DFT results

derived from diffusion Monte Carlo on cohesion (with LDA's fixed nodes, against r2SCAN+rVV10) gives trigonal ZrSeS (space group P3m1, trigonal) a decrease in cohesive energy E_coh with diffusion Monte Carlo (DMC) of 0.07 eV/atom.